Calculated properties

PbHg4S3Se2 [C2/m, No. 12]; DFT-LDA; density of states within about 0.2 eV of the Fermi level 0.206 states/eV per atom
MnGa [Cmcm, No. 63]; DFT-LDA; density of states within about 0.2 eV of the Fermi level 0.677 states/eV per atom; mean Fermi velocity 3.291 10⁵ m/s; spin polarisation near the Fermi level -18.12 %; largest spin moment on one atom 2.652 μB
B2 RuAl [Pm-3m, No. 221], uniaxial [111] strain of -1.5%; rev-vdW-DF2; density of states within about 0.2 eV of the Fermi level 0.784 states/eV per atom; mean Fermi velocity 5.623 10⁵ m/s; energy relative to the unstrained cell 3.114 meV/atom; uniaxial stress, positive in tension -5.074 GPa
Sr2ZrIrO6 [C2/m, No. 12], under an applied pressure of 4 GPa; DFT (r2SCAN); density of states within about 0.2 eV of the Fermi level 0.336 states/eV per atom; spin polarisation near the Fermi level -90.52 %; largest spin moment on one atom 0.521 μB
HfTiGa2 [P4/mmm]; r²SCAN-L; density of states within about 0.2 eV of the Fermi level 0.617 states/eV per atom; mean Fermi velocity 5.121 10⁵ m/s
Nb3Ru [Fm-3m, No. 225]; DFT (PBEsol); density of states within about 0.2 eV of the Fermi level 0.549 states/eV per atom; mean Fermi velocity 5.503 10⁵ m/s
ordered Mg0.8Zn0.2Te [R-3m, No. 166]; WC; density of states within about 0.2 eV of the Fermi level 0.204 states/eV per atom
CrFePt6 [P4/mmm, No. 123], biaxial ε∥ = -1.6%, (110) plane; DFT (r2SCAN); density of states within about 0.2 eV of the Fermi level 0.958 states/eV per atom; spin polarisation near the Fermi level 34.84 %; largest spin moment on one atom 3.535 μB; energy relative to the unstrained cell 7.267 meV/atom; mean in-plane stress, positive in tension -5.342 GPa